DFT results

Calculations on Sc2Pd6Al (space group R-3m) with r2SCAN meta-GGA yield a formation energy of -0.8 eV per atom. With r2SCAN meta-GGA, we obtain for a random mixed crystal of Y0.7Sc1.3Si2O7 (space group C2/m, #12) (remark: The cell didn't keep the structure that is given, since the atoms of one kind of site moved 0.12 Å together, so its values are those of a distorted form) a formation energy of -3.5 eV per atom. With r2SCAN+rVV10, we obtain for Ta17Se3S4 (space group C2/m, #12) a formation energy of -0.5 eV per atom. Calculations on LuIn(BO3)2 (space group R-3, #148) with r2SCAN meta-GGA yield a formation energy of -2.8 eV per atom.